{"formula": "Be1 Se1 Te1 Zn1", "sg": "R3m, rhombohedral", "case": "(0001) biaxial strain, ε = -1%", "xc": "DFT (LDA)", "energy relative to the unstrained structure [meV/atom]": 2.027, "⟨σ∥⟩ (tension positive) [GPa]": -1.513}
{"formula": "Ag3 Cl4 Li1", "sg": "C2/m, monoclinic", "case": "(001) biaxial strain, ε = +1.5%", "xc": "DFT (PBE)", "energy relative to the unstrained structure [meV/atom]": 0.719, "⟨σ∥⟩ (tension positive) [GPa]": 0.549}
{"formula": "Ge2 Si2 Ti3 V1", "sg": "Pm, monoclinic", "case": "(010) biaxial strain, ε = -2.4%", "xc": "SevenNet-0 (machine-learned potential)", "energy relative to the unstrained structure [meV/atom]": 7.905, "⟨σ∥⟩ (tension positive) [GPa]": -3.576}
{"formula": "coesite (SiO2)", "case": "(001) biaxial strain, ε = +0.75%", "xc": "non-SCC DFTB (tight binding)", "energy relative to the unstrained structure [meV/atom]": 0.708, "⟨σ∥⟩ (tension positive) [GPa]": 1.398}